DFT results

According to r²SCAN, Mg3MoO6 in R3 has a conventional cell volume (hexagonal axes) of 312.6 Å³ and a number of formula units Z of 3. At the GGA-PBE level, Rb2AgVS4 in Fddd, orthorhombic shows a volume of the unit cell of 1907 Å³ and a number of atoms in the cell of 64. According to LDA, CaCuN in P42/mmc, tetragonal has a unit-cell volume (6 atoms) of 85.66 Å³. At the r2SCAN-L level, Ag2UO4 in I4/mmm shows a cell volume of 217.6 Å³, a number of atoms in the cell of 14 and a volume per atom of 15.54 Å³. According to OFR2, zincblende BeS in F-43m, cubic has a unit-cell volume of 114.7 Å³ and a number of atoms in the cell of 8. According to r2SCAN+D3(BJ), In2SeS in Cm, monoclinic has a volume of the unit cell (8 atoms) of 203.3 Å³. At the MACE-MPA-0 (machine-learned potential) level, SrPbCu4O4 in I-4m2, tetragonal shows a unit cell volume of 307.1 Å³, a number of formula units Z of 2 and a volume per atom of 15.36 Å³. According to r²SCAN, Ba4La4Sb3As in Amm2, orthorhombic has a cell volume of 898.8 Å³, a number of atoms in the cell of 24 and a volume per atom of 37.45 Å³. At the r2SCAN-L level, Ti4C2SbP in P-6m2, hexagonal shows a cell volume V (8 atoms) of 110.2 Å³ and a volume per atom of 13.77 Å³. At the GGA-PBE level, hcp Fe (remark: doubtful) shows a unit cell volume of 20.33 Å³, a number of atoms in the cell of 2 and a volume per atom of 10.16 Å³. According to RPBE, LaYSc2O6 in R3 has a volume of the unit cell (hexagonal axes) of 455.7 Å³, a number of formula units Z of 3 and a volume per atom of 15.19 Å³. At the MACE-MPA-0 (machine-learned potential) level, In2NAs in P3m1 shows a unit cell volume (Z = 1) of 87.56 Å³. At the BEEF-vdW level, MgSnAsSb in R3m, rhombohedral shows a cell volume (hexagonal axes) of 388.0 Å³, a number of formula units Z of 3 and a volume per atom of 32.33 Å³. According to r²SCAN, CsCl-type NdMg has a unit-cell volume (2 atoms) of 59.10 Å³. According to r²SCAN, Mg5Se4Te in I-4m2, tetragonal has a unit cell volume of 551.3 Å³, a number of formula units Z of 2 and a volume per atom of 27.57 Å³. According to r²SCAN, VRu2B in Fm-3m has a unit-cell volume (16 atoms) of 185.0 Å³. According to r²SCAN, HfAlS in P4/nmm, tetragonal has a unit-cell volume of 107.0 Å³, a number of formula units Z of 2 and a volume per atom of 17.83 Å³. At the GGA-PBEsol level, Hf3ZrN4 in Pm-3m shows a unit-cell volume (8 atoms) of 91.88 Å³. According to MACE-MPA-0 (machine-learned potential), La2SeH4 in R-3m, rhombohedral has a unit cell volume (hexagonal axes) of 326.5 Å³ and a number of formula units Z of 3. According to r2SCAN+rVV10, SiTeSe in P-1 has a volume of the unit cell (24 atoms) of 735.4 Å³. According to r2SCAN+SOC, In3P2As in C222, orthorhombic has a cell volume of 638.6 Å³ and a number of formula units Z of 4. According to r²SCAN, Sr3AlHO4 in I4/mcm has a unit cell volume (36 atoms) of 506.9 Å³. According to PBEsol+D3, NaSe in P63/mmc, hexagonal has a unit cell volume of 190.3 Å³ and a number of atoms in the cell of 8. According to r2SCAN+rVV10, Cu2RuTe3 in Pca21, orthorhombic has a unit cell volume (24 atoms) of 476.9 Å³.